At the DFT (r2SCAN) level, a He interstitial defect in Th7Co4Ge2Si7 (space group P2_1/m, #11) shows a binding energy of one added He atom of -1.19 eV, a volume that one added He atom takes up of 4.4 Å³ and a change of the cell's net moment with one He atom added of 0.08 μB.